According to r2SCAN, TlPb6BiNiSi6O21 (R-3, No. 148) has a cell volume (hexagonal axes) of 3192 Å³, a number of atoms in the cell of 216 and a volume per atom of 14.78 Å³.
According to MACE-MPA-0+D3(BJ) (machine-learned potential), Sr4HfZr3O12 (P4/m, No. 83) has a cell volume of 280.9 Å³ and a number of formula units Z of 1.
At the AM05 level, Ag2ZnGeS2Se2 (Fmm2, No. 42) shows a cell volume of 728.5 Å³ and a number of formula units Z of 4.
According to PBE0, LuBeF5 (Pnma, No. 62) has a cell volume (28 atoms) of 355.9 Å³ and a volume per atom of 12.71 Å³.
At the revPBE+D3 level, C-type Lu2O3 shows a cell volume of 1123 Å³ and a number of atoms in the cell of 80.
At the r2SCAN level, CdO2 (Pbca, No. 61) shows a cell volume (24 atoms) of 301.9 Å³.
According to PBEsol, Ta2Co3NiSi6 (R3m, No. 160) has a cell volume (hexagonal axes) of 493.9 Å³, a number of formula units Z of 3 and a volume per atom of 13.72 Å³.
According to PET-OMAD-S (machine-learned potential), alpha-Sn (Fd-3m, No. 227) has a cell volume (8 atoms) of 278.3 Å³ and a volume per atom of 34.79 Å³.
At the PBEsol level, Zr5FeZn4 (P4/mmm, No. 123) shows a cell volume (10 atoms) of 173.9 Å³.
At the PET-OMat-S+D3(BJ) (machine-learned potential) level, WSSe (P-3m1) shows a cell volume of 112.8 Å³, a number of atoms in the cell of 6 and a volume per atom of 18.80 Å³.
At the rev-vdW-DF2 level, Rb2CdF2Cl2 (P4/mmm, No. 123) shows a cell volume (7 atoms) of 186.7 Å³.
At the r2SCAN level, W3Ni12Ge (P4/mmm) shows a cell volume of 183.4 Å³ and a number of atoms in the cell of 16.
At the LDA level, Sc2Se2Te (Immm, No. 71) shows a cell volume (Z = 2) of 251.2 Å³ and a volume per atom of 25.12 Å³.
At the HSE06 level, Mn5FeGeGa (Amm2, No. 38) (remark: doubtful) shows a cell volume (Z = 2) of 253.6 Å³.
According to OFR2, RhPtSb2 (P-6m2, No. 187) has a cell volume of 157.6 Å³, a number of atoms in the cell of 8 and a volume per atom of 19.70 Å³.